{"compound": "Au₅NiBi", "space_group": "#123", "method": "DFT (LDA)", "softest optical mode frequency at q = 0 (negative if unstable) [cm⁻¹]": 49.79}
{"compound": "Na₂LiTaS₄", "space_group": "#111", "system": "uniaxial strain ε = -1% along [100]", "method": "DFT-HSE06", "softest optical mode frequency at q = 0 (negative if unstable) [cm⁻¹]": 45.42}
{"compound": "InCu₂Sb", "space_group": "#166", "method": "DFT-r2SCAN", "softest optical mode frequency at q = 0 (negative if unstable) [cm⁻¹]": 87.31}
{"compound": "SnSi₄Ge₂C", "space_group": "#6", "system": "+2% biaxial strain parallel to (001)", "method": "DFT-PBEsol", "softest optical mode frequency at q = 0 (negative if unstable) [cm⁻¹]": 55.16}
{"compound": "MgGe4O9", "space_group": "C2", "method": "HISS", "softest optical mode frequency at q = 0 (negative if unstable) [cm⁻¹]": -106.7}
{"compound": "Sb₃AlNAs₃", "space_group": "#8", "method": "SOGGA", "softest optical mode frequency at q = 0 (negative if unstable) [cm⁻¹]": 23.18}
{"compound": "TlAsF₄", "space_group": "#5", "method": "SevenNet-l3i5 (machine-learned potential)", "softest optical mode frequency at q = 0 (negative if unstable) [cm⁻¹]": 36.47}
{"compound": "NaAgC₂", "space_group": "#131", "method": "PET-OMAD-S (machine-learned potential)", "softest optical mode frequency at q = 0 (negative if unstable) [cm⁻¹]": -80.52}
{"compound": "BaCaIrAgN", "space_group": "#74", "system": "+1% biaxial strain parallel to (001), zero out-of-plane strain", "method": "DFT-HSE06", "softest optical mode frequency at q = 0 (negative if unstable) [cm⁻¹]": 18.71}
{"compound": "TiV₅Mo₂", "space_group": "#139", "method": "DFT-PBEsol", "softest optical mode frequency at q = 0 (negative if unstable) [cm⁻¹]": 148.7}
{"compound": "Ti₂NbAu", "space_group": "#123", "method": "DFT-PBEsol", "softest optical mode frequency at q = 0 (negative if unstable) [cm⁻¹]": 114.4}
{"compound": "YTi2Rh3", "space_group": "P4/mmm", "method": "DFT-PBEsol", "softest optical mode frequency at q = 0 (negative if unstable) [cm⁻¹]": 72.57}
{"compound": "P₂Te₂S", "space_group": "#166", "method": "HSE06+D3(BJ)", "softest optical mode frequency at q = 0 (negative if unstable) [cm⁻¹]": -30.49}
{"compound": "SnS₂ (tin disulfide)", "space_group": "#58", "method": "DFT-r2SCAN", "softest optical mode frequency at q = 0 (negative if unstable) [cm⁻¹]": -133.4}
{"compound": "Al₂In₂P₃As", "space_group": "#156", "method": "DFT-r2SCAN", "softest optical mode frequency at q = 0 (negative if unstable) [cm⁻¹]": 48.64}
{"compound": "Li2SnGeS4", "space_group": "I-42m", "method": "PET-OMat-S (machine-learned potential)", "softest optical mode frequency at q = 0 (negative if unstable) [cm⁻¹]": -84.17}
{"compound": "Cs2MgI2Cl2", "space_group": "I4/mmm", "system": "-2.25% uniaxial strain along [100]", "method": "r2SCAN+D3(BJ)-ATM", "softest optical mode frequency at q = 0 (negative if unstable) [cm⁻¹]": 36.72, "average ε∞": 3.046, "n_avg (long-wavelength limit, mean over directions)": 1.745}
{"compound": "As₂SSe₂", "space_group": "#166", "system": "+3% biaxial strain parallel to (0001)", "method": "vdW-DF-cx", "softest optical mode frequency at q = 0 (negative if unstable) [cm⁻¹]": 37.74}
{"compound": "Cd₂SnPbPSb₃", "space_group": "#1", "method": "DFT-r2SCAN", "softest optical mode frequency at q = 0 (negative if unstable) [cm⁻¹]": 35.20}
{"compound": "RhB", "space_group": "P63/mmc", "method": "PET-OMat-S (machine-learned potential)", "softest optical mode frequency at q = 0 (negative if unstable) [cm⁻¹]": 198.1}
{"compound": "CdZn4S5", "space_group": "R3m", "method": "DFT-r2SCAN", "softest optical mode frequency at q = 0 (negative if unstable) [cm⁻¹]": 38.29, "average ε∞": 5.457, "n_avg (long-wavelength limit, mean over directions)": 2.336, "birefringence Δn (ne − no)": 0.030, "experimental value": "Cd0.2Zn0.8S (alloy): electronic permittivity = 5.1 (infrared reflection)"}
{"compound": "Pb₄S₆SeTe", "space_group": "#160", "method": "DFT-PBEsol", "softest optical mode frequency at q = 0 (negative if unstable) [cm⁻¹]": 17.96}
{"compound": "Hg₂SiGeP₄", "space_group": "#82", "method": "DFT-r2SCAN", "softest optical mode frequency at q = 0 (negative if unstable) [cm⁻¹]": 42.52}
{"compound": "MnFe₂ZnN", "space_group": "#123", "system": "-1% biaxial strain parallel to (110)", "method": "DFT-r2SCAN", "softest optical mode frequency at q = 0 (negative if unstable) [cm⁻¹]": 148.3}